First-principles data

SevenNet-l3i5 (machine-learned potential) predicts that CsKBa2Sb2 (P-6m2) has a volume of the conventional unit cell of 494.3 Å³ and a number of atoms in the cell of 12. HSE06 predicts that MnTlAgTe2 (No. 22) has a unit cell volume of 595.7 Å³ and a number of atoms in the cell of 20. r²SCAN predicts that Mg2TiAl5 (I4/mmm) has a cell volume of 271.8 Å³ and a number of atoms in the cell of 16. SevenNet-l3i5 (machine-learned potential) gives In2AsSb (P-4m2) a unit cell volume of 131.9 Å³ and a number of formula units Z of 1. r2SCAN+rVV10 gives WRuO5 (No. 4) a unit cell volume of 312.8 Å³, a number of formula units Z of 4 and a volume per atom of 11.17 Å³. HSE06 predicts that Ni3O4 (No. 65) has a unit cell volume (Z = 2) of 138.3 Å³ and a volume per atom of 9.880 Å³. PBE predicts that CrLi2O4 (No. 146) has a volume of the unit cell (hexagonal axes, Z = 3) of 349.9 Å³. r²SCAN gives Ga3InP2Sb2 (No. 160) a unit cell volume (hexagonal axes) of 620.3 Å³, a number of formula units Z of 3 and a volume per atom of 25.84 Å³. LDA gives Pd3Zn (Pm-3m) a unit cell volume (4 atoms) of 55.38 Å³ and a volume per atom of 13.85 Å³. rev-vdW-DF2 gives Ge2BiSbTe5 (R3m) a cell volume (hexagonal axes) of 844.4 Å³ and a number of atoms in the cell of 27. PBE gives zinc blende SnC (No. 216) a volume of the unit cell (8 atoms) of 131.7 Å³ and a volume per atom of 16.46 Å³. r²SCAN gives GaInHgSe4 (No. 5) a unit-cell volume (Z = 2) of 385.2 Å³. PET-OMat-S (machine-learned potential) gives AlGaSb2 (No. 156) a cell volume (12 atoms) of 361.7 Å³ and a volume per atom of 30.14 Å³. r2SCAN+rVV10 gives CdSb2 (I4122) a unit cell volume of 377.8 Å³, a number of atoms in the cell of 12 and a volume per atom of 31.48 Å³. HSE06 gives InAlGa4N4SbP (No. 8) a unit cell volume (Z = 2) of 363.4 Å³. r²SCAN gives ZnCu2Ba2O2Se2 (No. 139) a conventional cell volume (18 atoms) of 332.3 Å³.